DFT results

SG4 predicts that the (1 1 0) Pt4Au5 surface (I4/mmm) (thickness t = 6.0 Å) has a theoretical energy gap of 0.00 eV.
r²SCAN gives Sr2YPt4Ga3 (P-4m2) a Fermi-level density of states g(EF) in the presence of SOC of 0.56 per eV per atom.
PBEsol + spin-orbit coupling predicts that TiNiIrZn (I-4m2) has a relative increase in electrical resistivity with temperature at room temperature of 0.37 % per K, a 77 K resistivity of 1.9 μΩ-cm, a resistivity of a 8 nm nanowire along the most favorable of the three axes at room temperature of 6.5 μΩ-cm, a current-weighted electron mean free path at room temperature of 9.6 nm, a Drude scattering time τ at room temperature of 19 fs and an electron thermal conductivity ke at room temperature (WF law) of 58 W/mK.
r2SCAN+rVV10 gives InGeS3 (P-31m) (at T = 300 K) a median group speed of heat-carrying modes in the direction of poorest heat conduction of 1.7 km/s and a median τ of heat-carrying phonons along the direction of lowest κ of 44 ps.